rhombohedral Al<sub>4</sub>V<sub>2</sub>O<sub>11</sub> in R32, #155 by r2SCAN+D4 → unit-cell volume (hexagonal axes, Z = 3) 546.2 Å³
CdHgSSe in R3m by PET-OMAD-S (machine-learned potential) → unit-cell volume (hexagonal axes) 320.3 Å³, number of formula units Z 3